Simulation summary

Compound, Space group, System, Theory, Result
Ba6SbB3S12, "P2_1/c, #14", on the r2SCAN+rVV10 structure, "G0W0@r2SCAN, plus r2SCAN's shift by spin-orbit coupling", theoretical least direct gap 3.98 eV
Fe3Pt7, C2/m, -, DFT-r2SCAN, volume 15 Å³ per atom
Mo2RuSe4, "P1, #1", -, r2SCAN shifted to the HSE06 gap, refractive index at long wavelengths 3.95; electronic permittivity 15.6; refractive index at 589 nm 3.79; birefringence at long wavelengths 0.274; birefringence at 589 nm 0.227; onset of direct absorption at 1 per μm 1.11 eV
BaCl2·H2O, "Pnma, #62", "vacant H site, site 4c at 0.08 0.25 0.66, in the growth that favours it most", r2SCAN with HSE06 band edges, formation energy with Fermi level at valence band top (charge +1) 0.55 eV; formation energy with Fermi level at valence band top (charge 0) 1.83 eV; formation energy with Fermi level at valence band top (charge -1) 3.71 eV